Calculated properties

With r2SCAN+DMFT at 600 K with a fixed double counting, paramagnetic, we obtain for B1 Pd3 [Pnma] an E<sub>g</sub> (DMFT, paramagnetic) of 0.0 eV and a DMFT quasiparticle mass enhancement m*/m<sub>b</sub> of 1.03. When it is measured, the band gap is 0 eV (metallic, no gap). Calculations on Se2 Sr1 Te1 [P1] with r2SCAN+rVV10 shifted to the HSE06 gap yield a calculated energy difference ΔE (absorption onset minus band gap) of 0.29 eV, a photon energy at which the direct absorption coefficient reaches 10 μm⁻¹ of 1.36 eV, a direct optical absorption coefficient α at λ = 589 nm of 35 per μm and a maximum theoretical PV efficiency for a 0.5-micrometer-thick absorber (direct absorption only) of 22.8 %. With r2SCAN+rVV10, we obtain for a random substitutional alloy of Bi<sub>8</sub>Te<sub>6.75</sub>Se<sub>2.25</sub> [R-3m] a ΔH<sub>mix</sub> of 6.4 meV per atom, a symmetric Margules parameter W of 0.065 eV per shared site, a mass per unit volume of 7.86 g/cc and an excess volume relative to Vegard's law of 0.2 %. Calculations on As2 Se5 Sn2 [P-3m1] with r2SCAN+rVV10 yield a mass per unit volume of 5.88 g/cc. With r²SCAN, we obtain for Ga4 Pd2 Y3 [C2/m] a mean net atomic charge of Y from Bader analysis of 1.64 e, a mean net atomic charge of Pd from Bader analysis of -1.28 e and a mean net atomic charge of Ga from Bader analysis of -0.59 e. Calculations on C<sub>10</sub>H<sub>10</sub>N<sub>4</sub>OS [P-1] with r2SCAN+rVV10 yield a H–O nearest-neighbor distance of 0.99 Å, a H–N nearest-neighbor distance of 1.03 Å, a C–H nearest-neighbor distance of 1.08 Å, a C–N nearest-neighbor distance of 1.29 Å, a C–O nearest-neighbor distance of 1.34 Å and a smallest nitrogen–nitrogen separation d<sub>min</sub> of 1.36 Å. Calculations on a F substitutional on Te in Be2 Mg1 Te3 [Cc] (site 4a at 0.36 0.4 0.1, in the growth that favours it most) with r2SCAN+rVV10 with HSE06 band edges yield a formation energy (E<sub>F</sub> = E<sub>g</sub>/2) of 1.99 eV. With r²SCAN, we obtain for NbPd6Au2 [P42/mnm] a Nb 4d partial density of states at the Fermi level per eV per Nb atom of 0.81, a Pd 4d partial density of states at the Fermi level per eV per Pd atom of 0.33 and an Au 5d partial density of states at the Fermi level per eV per Au atom of 0.13. With PBEsol+DMFT, we obtain for B2 C2 Fe1 Mn3 [Pm] a maximum dynamically screened moment of a d shell in the paramagnetic state of 1.972 μB and a max. d-shell μ<sub>inst</sub> of 2.689 μB. With r²SCAN, we obtain for Ba3 Ga2 O8 Sc1 [C2/m] a hole mass along the b-axis of 1.1 m_0, a hole effective mass along a of 2.6 m_0 and an effective hole mass along the ab-plane normal of 36 m_0. With r2SCAN+U+rVV10, we obtain for Br1 Co1 F1 [C2/m] a bulk interlayer spacing of 5.44 Å and a distance of closest approach between atoms of different layers of 3.52 Å. Calculations on YB<sub>2</sub>(10-11) (P6/mmm) on HfC(100) (Fm-3m) with r2SCAN+rVV10 yield a separation work of 2.17 J m-2, a smallest cross-interface atomic separation of 1.67 Å and a contact potential difference (CPD) of -0.910 eV. Calculations on a (211)-oriented surface of Be1 Co1 W1 [Imma] with r²SCAN yield a surface energy of 3.22 J m-2. Calculations on potassium hexachloromanganate(II) [Im-3m] with r2SCAN+U+rVV10 shifted to the HSE06 gap yield a zero-frequency electronic refractive index of 1.57, an electronic dielectric constant of 2.46, a refractive index n (λ = 589 nm) of 1.59, an Abbe number V<sub>d</sub> of 45, a photon energy at which the direct absorption coefficient reaches 1 μm⁻¹ of 6.07 eV and a calculated energy difference ΔE (absorption onset minus band gap) of 1.17 eV. As measured, K4MnCl6 (chlormanganokalite, R-3c) has a refractive index of 1.59 (at 589 nm, mean index, very low birefringence). With r2SCAN shifted to the HSE06 gap, we obtain for YSF [R-3m] a zero-frequency electronic refractive index of 2.10, an electronic dielectric constant of 4.42, a refractive index n (λ = 589 nm) of 2.18, a Δn(λ → ∞) of 0.091, a birefringence at a wavelength of 589 nm of 0.100 and an Abbe number V<sub>d</sub> of 18. Calculations on Ba1 La1 Ni2 Sb2 [P-3m1] with r2SCAN+rVV10 yield an electric field gradient V<sub>zz</sub> at Ba of -7.90 ×10²¹ V/m², a barium electric field gradient (EFG) asymmetry parameter of 0.00, a Ba quadrupolar coupling constant C<sub>Q</sub> (absolute value) of 45.1 MHz, a position of the highest-frequency peak in the barium NQR spectrum of 22.6 MHz, an electric field gradient V<sub>zz</sub> at La of -2.94 ×10²¹ V/m² and a lanthanum electric field gradient (EFG) asymmetry parameter of 0.00.